With r2SCAN+rVV10, we obtain for K2NaPuBr6 [P21/c] an energy above hull of 28 meV/atom, a cohesive energy of 3.50 eV/atom, a density of 4.18 g/cm³ and a formation energy with spin-orbit coupling of -1.929 eV/atom.

With r²SCAN, we obtain for MgZrZn₃ [Cmcm] a states at the Fermi level per eV per atom of its element (Zr 4d) of 1.26 and a states at the Fermi level per eV per atom of its element (Zn 3d) of 0.012.

Calculations on Ba₃AsBr₂ [Immm] with r2SCAN+rVV10 yield a field gradient Vzz (As) of 3.21 ×10²¹ V/m², a field gradient's asymmetry (As) of 0.99, a quadrupole coupling size (As) of 24.2 MHz, a highest NQR line (As) of 13.9 MHz, a field gradient Vzz (Br) of 1.09 ×10²¹ V/m² and a field gradient's asymmetry (Br) of 0.30.

With r²SCAN, we obtain for TaMoFe [P4/nmm] a states at Fermi level with spin-orbit coupling of 0.54 per eV per atom.

With r2SCAN+rVV10, we obtain for a-AlSiOx (Al:Si = 56:44) (remark: a learned potential made the glass; this method failed its lab check; its conductivities tend to be low) a Allen-Feldman thermal conductivity (100 K) of 0.474 W/(m K), a Allen-Feldman thermal conductivity (150 K) of 0.705 W/(m K), a Allen-Feldman thermal conductivity (200 K) of 0.875 W/(m K), a Allen-Feldman thermal conductivity (250 K) of 1.00 W/(m K), a Allen-Feldman thermal conductivity (400 K) of 1.22 W/(m K) and a Allen-Feldman thermal conductivity (500 K) of 1.29 W/(m K).

Calculations on Cs2Ba2(CO3)3 [I213] with r²SCAN yield an electron density of states mass of 2.9 m_e, an effective density of conduction states at 300 K of 1.3e+20 per cm³, a distance to the next conduction band of 0.00 eV, a hole mass of 9.6 m_e, a hole density of states mass of 14 m_e and an effective density of valence states at 300 K of 1.3e+21 per cm³.

Calculations on the (110) surface plane of MoRu₂Al [P4/mmm] (film thickness 8.4 Å) with GGA-PBEsol yield a work function of 4.85 eV.

With HSE, we obtain for GeIrO4 [Cmmm] a calculated least direct gap of 1.11 eV, a density of 9.12 g/cm³ and an energy above competing phases of 71 meV/atom.